First-principles data

MnBiS₂Br (C2/m), neutral point defect Bi_S (3-fold site), 30-atom supercell by LDA (remark: not the ground state) => net μ_spin per cell 29 Bohr magnetons, max. atomic spin moment m_s 4.255 Bohr magnetons